First-principles data

[LAK] B8 AlAs: density of electronic states g(E) within roughly 0.2 eV on either side of the Fermi level = 0.123 states/eV per atom, energy difference ΔE with respect to the zincblende phase = 426.0 meV atom⁻¹
[r²SCAN] SbGaP2 [R3m]: density of electronic states g(E) within roughly 0.2 eV on either side of the Fermi level = 0.065 states/eV per atom
[PBEsol] GaAlNAs [P3m1]: density of electronic states g(E) within roughly 0.2 eV on either side of the Fermi level = 0.104 states/eV per atom
[WC] TiTaRuCo5 [Pmm2]: density of electronic states g(E) within roughly 0.2 eV on either side of the Fermi level = 1.136 states/eV per atom